Calculated properties

r²SCAN predicts that Al$_8$MgCa$_3$ in R3m has a wavelength at the reflectance minimum of 570 nm and a dip reflectivity R$_{dip}$ of 59 %.

r²SCAN gives Cu$_2$YLaGeSi in P3m1 a wavelength at the reflectance minimum of 450 nm and a dip reflectivity R$_{dip}$ of 35 %.

r2SCAN+rVV10 gives Y$_8$GeAs$_3$Te$_3$ in R$\bar{3}$m a wavelength at the reflectance minimum of 530 nm and a dip reflectivity R$_{dip}$ of 25 %.

r²SCAN gives InCu$_4$Mg in F$\bar{4}$3m a wavelength at the reflectance minimum of 720 nm and a dip reflectivity R$_{dip}$ of 47 %.

r²SCAN predicts that Ba2DyReO6 in Fm-3m has a wavelength at the reflectance minimum of 690 nm and a dip reflectivity R$_{dip}$ of 2 %.

r²SCAN gives HfGe$_2$ in P6$_2$22 a wavelength at the reflectance minimum of 720 nm and a dip reflectivity R$_{dip}$ of 58 %.

r²SCAN predicts that Ir$_2$TaLi in Fm$\bar{3}$m has a wavelength at the reflectance minimum of 480 nm and a dip reflectivity R$_{dip}$ of 35 %.

r²SCAN gives AgTiB in R$\bar{3}$m a wavelength at the reflectance minimum of 450 nm and a dip reflectivity R$_{dip}$ of 38 %.

r²SCAN gives GaZnScLa in F$\bar{4}$3m a wavelength at the reflectance minimum of 500 nm and a dip reflectivity R$_{dip}$ of 50 %.

r²SCAN gives TiLaGe in I4/mmm a wavelength at the reflectance minimum of 490 nm and a dip reflectivity R$_{dip}$ of 41 %.

r²SCAN gives Al$_5$GaZn$_6$ in Cmmm a wavelength at the reflectance minimum of 650 nm and a dip reflectivity R$_{dip}$ of 72 %.

r2SCAN+rVV10 predicts that 3R-Nb$_2$CS$_2$ has a wavelength at the reflectance minimum of 700 nm and a dip reflectivity R$_{dip}$ of 28 %.

r²SCAN predicts that Zn$_4$La$_3$Ca in P4/mmm has a wavelength at the reflectance minimum of 700 nm and a dip reflectivity R$_{dip}$ of 59 %.

r²SCAN gives Sc5Rh2 in C2/c a wavelength at the reflectance minimum of 480 nm and a dip reflectivity R$_{dip}$ of 40 %.

r²SCAN gives Ag$_2$PtBa in R3m a wavelength at the reflectance minimum of 520 nm and a dip reflectivity R$_{dip}$ of 41 %.

r²SCAN gives Ga$_3$Co$_2$Y in P6/mmm a wavelength at the reflectance minimum of 490 nm and a dip reflectivity R$_{dip}$ of 36 %.

r²SCAN predicts that Cu$_4$PdNb in F$\bar{4}$3m has a wavelength at the reflectance minimum of 490 nm and a dip reflectivity R$_{dip}$ of 50 %.

r2SCAN+rVV10 gives ZnCuIr$_2$Ba$_4$ in P$\bar{6}$m2 a wavelength at the reflectance minimum of 690 nm and a dip reflectivity R$_{dip}$ of 36 %.

r2SCAN+rVV10 gives MgAg$_2$AsSe$_4$ in I$\bar{4}$ a wavelength at the reflectance minimum of 520 nm and a dip reflectivity R$_{dip}$ of 22 %.

r²SCAN predicts that Zn$_6$AuNi$_5$ in Cmmm has a wavelength at the reflectance minimum of 410 nm and a dip reflectivity R$_{dip}$ of 36 %.

r2SCAN+rVV10 predicts that BiLa$_4$As$_3$ in Pmmm has a wavelength at the reflectance minimum of 550 nm and a dip reflectivity R$_{dip}$ of 32 %.

r²SCAN predicts that CuCoHf in Cmcm has a wavelength at the reflectance minimum of 610 nm and a dip reflectivity R$_{dip}$ of 56 %.

r²SCAN predicts that AlV$_4$C$_2$S in P$\bar{6}$m2 has a wavelength at the reflectance minimum of 580 nm and a dip reflectivity R$_{dip}$ of 47 %.

r2SCAN+rVV10 gives Zr$_6$PtBr$_{15}$ in Im$\bar{3}$m a wavelength at the reflectance minimum of 590 nm and a dip reflectivity R$_{dip}$ of 17 %.

r²SCAN predicts that IrSc$_3$Y$_3$Si$_2$ in P$\bar{6}$2m has a wavelength at the reflectance minimum of 410 nm and a dip reflectivity R$_{dip}$ of 40 %.

r²SCAN gives ScZr5Ru6 in Cmmm a wavelength at the reflectance minimum of 480 nm and a dip reflectivity R$_{dip}$ of 47 %.

r²SCAN predicts that RhCuGa4 in I41/amd has a wavelength at the reflectance minimum of 420 nm and a dip reflectivity R$_{dip}$ of 53 %.

r²SCAN gives CuPdCaP$_2$ in I$\bar{4}$m2 a wavelength at the reflectance minimum of 420 nm and a dip reflectivity R$_{dip}$ of 37 %.

r²SCAN predicts that Al$_5$Zn$_2$Sr in Immm has a wavelength at the reflectance minimum of 700 nm and a dip reflectivity R$_{dip}$ of 61 %.

r²SCAN predicts that ZnZrMg$_{14}$ in P$\bar{6}$m2 has a wavelength at the reflectance minimum of 520 nm and a dip reflectivity R$_{dip}$ of 75 %.

r²SCAN predicts that In$_2$ZnLa$_3$ in P$\bar{3}$m1 has a wavelength at the reflectance minimum of 390 nm and a dip reflectivity R$_{dip}$ of 49 %.

r²SCAN predicts that NbRuSr$_2$O$_6$ in I4/m has a wavelength at the reflectance minimum of 490 nm and a dip reflectivity R$_{dip}$ of 18 %.